DFT results

Ti3Nb2Cr3N8 (Pm, monoclinic)
functional: PBEsol
a-axis length: 5.217 Å
lattice parameter b: 2.989 Å
unit-cell edge length c: 9.685 Å
density: 6.682 g/cm^3
average nearest-neighbor distance ⟨dNN⟩: 2.067 Å
cell angle beta (conventional cell): 100.5 °

InGaAlN3 (P3m1, trigonal)
functional: PBEsol
a-axis length: 3.264 Å
unit-cell edge length c: 16.07 Å

theta-TaN (P-6m2), +0.75% uniaxial strain along [1-100]
functional: PBEsol
a-axis length: 2.939 Å
unit-cell edge length c: 2.868 Å
density: 15.16 g/cm^3
average nearest-neighbor distance ⟨dNN⟩: 2.216 Å
minimum first-shell distance around Ta: 2.216 Å
maximum distance from Ta to its first-shell neighbors: 2.224 Å
expt.: unstrained TaN (B_h, P-6m2): a = 2.936, c = 2.885 Å; unstrained TaN (hexagonal): density = 14.36 g/cm³ (X-ray density)

Li2NaAgS2 (P-4m2), Mg substituting for Li (site 2 of 2), 1 in 8
functional: PBE
a-axis length: 4.388 Å
unit-cell edge length c: 6.080 Å
average bond length at the dopant site (4 nearest neighbors): 2.612 Å
change in cell volume per atom: 2.946 %

EuSrO2 (P4/mmm, tetragonal)
functional: PBE
a-axis length: 3.627 Å
unit-cell edge length c: 5.142 Å
density: 6.669 g/cm^3
average nearest-neighbor distance ⟨dNN⟩: 2.564 Å
minimum interatomic distance: 2.564 Å

cubic BAs (F-43m)
functional: PBEsol
a-axis length: 4.781 Å
density: 5.212 g/cm^3
average nearest-neighbor distance ⟨dNN⟩: 2.070 Å
minimum first-shell distance around As: 2.070 Å
maximum distance from As to its first-shell neighbors: 2.070 Å
expt.: a = 4.778 Å (cubic), density = 5.22 g/cm³

CuZnS2 (P3m1, trigonal)
functional: PBEsol
a-axis length: 3.675 Å
unit-cell edge length c: 6.188 Å
density: 4.430 g/cm^3
average nearest-neighbor distance ⟨dNN⟩: 2.265 Å
minimum interatomic distance: 2.248 Å

BiAlO3 (R3m), -1% biaxial strain in the (0001) plane
functional: PBE
a-axis length: 5.366 Å
unit-cell edge length c: 6.820 Å
density: 8.318 g/cm^3
average nearest-neighbor distance ⟨dNN⟩: 1.953 Å
minimum first-shell distance around Al: 1.870 Å
maximum distance from Al to its first-shell neighbors: 1.986 Å
expt.: unstrained BiAlO3 (perovskite, R3c): density = 8.201 g/cm³ (from unit-cell volume)